Computed values

With r2SCAN+rVV10, we obtain for ordered Mg0.125Hg0.5Zn0.375S (space group P-4) a formation energy of -0.7 eV/atom.

Calculations on PtSc3Zn2 (space group P-3m1) with r2SCAN yield a highest phonon energy of 34 meV.

Calculations on Sc2Co4Ga3 (space group Cmce) with r2SCAN yield a volume of 14 Å³/atom.

Calculations on Al6N8SiZn (space group P-42m) with PBEsol yield a long-wavelength refractive index (mean over directions) of 2.218 and a birefringence (extraordinary less ordinary index) of 0.024.